Simulation summary

tetragonal Cd4BeSe5 (I-4); DFT (PBEsol); unit cell volume 505.8 Å³; number of formula units Z 2; volume per atom 25.29 Å³
rhombohedral In2Ir3Zr2 (R-3m); PET-OMat-S (machine-learned potential); unit cell volume (hexagonal axes, Z = 3) 408.3 Å³; volume per atom 19.44 Å³
MnNi3Ge (P4/nmm); DFT (PBE); unit cell volume 121.8 Å³; number of atoms in the cell 10; volume per atom 12.18 Å³
SrCaIr3Rh (R-3m); PET-MAD-S 1.6 (machine-learned potential); unit cell volume (hexagonal axes) 661.5 Å³; number of atoms in the cell 36
cubic AlTiBi2O6 (Fm-3m); DFT-LDA; unit cell volume (Z = 4) 446.6 Å³; volume per atom 11.16 Å³
NaSr2SbO (P4/mmm); DFT (PBEsol); unit cell volume 120.1 Å³; number of atoms in the cell 5
vacancy-ordered double perovskite Cs2TeCl6; DFT (PBE); unit cell volume 1239 Å³; number of atoms in the cell 36
BiSb (F-43m); PBE+D3(BJ); unit cell volume 355.2 Å³; number of formula units Z 4
orthorhombic MoNb2BC2 (Cmcm); r2SCAN meta-GGA; unit cell volume 263.5 Å³; number of atoms in the cell 24
fcc Ir (Fm-3m); PET-OMat-S (machine-learned potential); unit cell volume 58.06 Å³; number of atoms in the cell 4; volume per atom 14.52 Å³
rhombohedral Al5Mg12Ba2 (R-3m); r2SCAN meta-GGA; unit cell volume (hexagonal axes, 57 atoms) 1367 Å³
monoclinic ZrO2; r2SCAN+rVV10; unit cell volume 140.2 Å³; number of formula units Z 4; volume per atom 11.68 Å³
monoclinic ordered IrAs0.5P1.5 (P21); r2SCAN+rVV10; unit cell volume (12 atoms) 189.1 Å³; volume per atom 15.76 Å³
trigonal In6P5As (P3m1); DFT (PBE); unit cell volume 323.3 Å³; number of atoms in the cell 12; volume per atom 26.94 Å³
MgZn4SeS4 (Cm); r2SCAN meta-GGA; unit cell volume (20 atoms) 414.9 Å³; volume per atom 20.74 Å³
cubic Rb2TeBr6; HSE06 hybrid DFT; unit cell volume 1326 Å³; number of atoms in the cell 36
K3RbI4 (Cmmm); r2SCAN+D4; unit cell volume 726.3 Å³; number of atoms in the cell 16
cubic SnMn3 (Pm-3n); DFT-LDA (remark: not the ground state; doubtful); unit cell volume (8 atoms) 100.0 Å³
monoclinic Pb3Cs4GeSb4 (Cm); r2SCAN meta-GGA; unit cell volume (24 atoms) 1009 Å³
rhombohedral IrRhTi6 (R-3); DFT (PBE); unit cell volume (hexagonal axes, Z = 3) 379.7 Å³
Mg3PtGa3 (C2/m); r2SCAN meta-GGA; unit cell volume 506.8 Å³; number of atoms in the cell 28
In5NSb4 (R3m); PET-OMat-S (machine-learned potential); unit cell volume (hexagonal axes) 971.7 Å³; number of atoms in the cell 30; volume per atom 32.39 Å³
tetragonal PbTiO3 (P4mm); HSE06 hybrid DFT; unit cell volume 67.47 Å³; number of formula units Z 1; volume per atom 13.49 Å³
tetragonal Fe2LaP2 (I4/mmm); r2SCAN meta-GGA; unit cell volume 168.7 Å³; number of formula units Z 2; volume per atom 16.87 Å³
cubic perovskite BiAlO3 (Pm-3m); DFT-LDA; unit cell volume (5 atoms) 51.68 Å³; volume per atom 10.34 Å³
tetragonal Pb4GeSe2Te3 (I4mm); DFT (PBEsol); unit cell volume 602.0 Å³; number of formula units Z 2
β-Ge3N4 (P63/m); DFT (PBE); unit cell volume 179.6 Å³; number of formula units Z 2
Nb2CAs MAX phase; r2SCAN meta-GGA; unit cell volume 115.0 Å³; number of atoms in the cell 8
orthorhombic NbTa2Na3O9 (Cmmm); r2SCAN meta-GGA; unit cell volume 368.6 Å³; number of atoms in the cell 30; volume per atom 12.29 Å³
hexagonal AuHfB4 (P6/mmm); HSE06 hybrid DFT; unit cell volume 61.96 Å³; number of atoms in the cell 6; volume per atom 10.33 Å³
rhombohedral MgSrOS (R3m); DFT (PBE); unit cell volume (hexagonal axes, 12 atoms) 218.1 Å³; volume per atom 18.18 Å³
tetragonal Al4LaCa2B12 (P4/mmm); DFT (PBE); unit cell volume 245.7 Å³; number of atoms in the cell 19